{"formula": "NaCl-type beryllium monosulfide", "xc": "RPA@r2SCAN", "energy relative to the wurtzite structure [meV/atom]": 608.0}